compound; space group; method; heat capacity at constant volume (50 K) [J/(mol K)]; heat capacity at constant volume (100 K) [J/(mol K)]; heat capacity at constant volume (200 K) [J/(mol K)]; heat capacity at constant volume (298 K) [J/(mol K)]; heat capacity at constant volume (600 K) [J/(mol K)]; heat capacity at constant volume (1000 K) [J/(mol K)]
MgPd2; Pnma; r²SCAN; 22.8; 47.7; 65.4; 70.2; 73.5; 74.4